{"formula": "BaCuBSe3", "sg": "No. 12", "xc": "r²SCAN", "lowest q = 0 optical phonon frequency ν_opt (minus sign if imaginary) [cm^-1]": 12.86}
{"formula": "CoTeI", "sg": "No. 59", "case": "uniaxial strain ε = +2.4% along [100]", "xc": "r2SCAN+rVV10", "lowest q = 0 optical phonon frequency ν_opt (minus sign if imaginary) [cm^-1]": 53.61}
{"formula": "AgPt2Ga", "sg": "No. 139", "xc": "PET-OMat-S (machine-learned potential)", "lowest q = 0 optical phonon frequency ν_opt (minus sign if imaginary) [cm^-1]": 85.34}
{"formula": "NaSrAlH6", "sg": "No. 216", "case": "[001]–[110] shear strain: +4.5%", "xc": "PBEsol", "lowest q = 0 optical phonon frequency ν_opt (minus sign if imaginary) [cm^-1]": 59.99, "average high-frequency dielectric constant": 4.139, "isotropically averaged refractive index n(λ → ∞)": 2.034}
{"formula": "V6PtNi", "sg": "Pm-3", "xc": "HSE06", "lowest q = 0 optical phonon frequency ν_opt (minus sign if imaginary) [cm^-1]": 104.8}
{"formula": "Rb2PbCd2Te4", "sg": "C2/m", "case": "on the lattice of Rb2PbCd2Se4", "xc": "PBEsol", "lowest q = 0 optical phonon frequency ν_opt (minus sign if imaginary) [cm^-1]": 40.84}
{"formula": "LaPdGe2Si", "sg": "No. 107", "case": "+2% (100) biaxial strain, out-of-plane dimension fixed", "xc": "PBEsol", "lowest q = 0 optical phonon frequency ν_opt (minus sign if imaginary) [cm^-1]": 85.78}
{"formula": "cubic Laves phase YbCo2", "case": "biaxial ε∥ = +2%, (001) plane", "xc": "SevenNet-0 (machine-learned potential)", "lowest q = 0 optical phonon frequency ν_opt (minus sign if imaginary) [cm^-1]": -54.16}
{"formula": "Zr2InN", "sg": "P63/mmc", "xc": "r²SCAN", "lowest q = 0 optical phonon frequency ν_opt (minus sign if imaginary) [cm^-1]": 66.09}
{"formula": "ZrVRu2", "sg": "Fm-3m", "xc": "HSE06", "lowest q = 0 optical phonon frequency ν_opt (minus sign if imaginary) [cm^-1]": 144.3}
{"formula": "Mo3CuAl2", "sg": "No. 10", "xc": "PBEsol", "lowest q = 0 optical phonon frequency ν_opt (minus sign if imaginary) [cm^-1]": 23.86}
{"formula": "ScTiNi4Al2", "sg": "No. 123", "xc": "PET-OMat-S (machine-learned potential)", "lowest q = 0 optical phonon frequency ν_opt (minus sign if imaginary) [cm^-1]": 96.47}